First-principles data

- CsF6LiTh in No. 149: r2SCAN hole mass (in the ab plane) 4.5 m_e, hole mass (along c) 15 m_e
- C20H18S2 in No. 36: r2SCAN+rVV10 hole mass (along c) 3.1 m_e, hole mass (along a) 30 m_e, hole mass (along b) 30 m_e
- CaCl4InK in No. 107: r2SCAN+rVV10 hole mass (in the ab plane) 1.4 m_e, hole mass (along c) 15 m_e
- Cl12Mo2W in No. 162: r2SCAN+U+rVV10 hole mass (in the ab plane) 6.6 m_e, hole mass (along c) 12 m_e
- AuSbSe3 in No. 12: r2SCAN+rVV10 hole mass (at 9° from c) 0.23 m_e, hole mass (along b) 0.60 m_e, hole mass (at 9° from the normal to the bc plane) 1.4 m_e
- SrAlSnH in P3m1: r2SCAN hole mass (in the ab plane) 0.19 m_e, hole mass (along c) 1.1 m_e
- O2Si in No. 15: r2SCAN hole mass (at 14° from the normal to the bc plane) 3.5 m_e, hole mass (along b) 9.3 m_e, hole mass (at 14° from c) 14 m_e
- MoO3 in No. 7: r2SCAN hole mass (at 16° from the normal to the ab plane) 2.0 m_e, hole mass (along b) 3.1 m_e, hole mass (at 16° from a) 4.0 m_e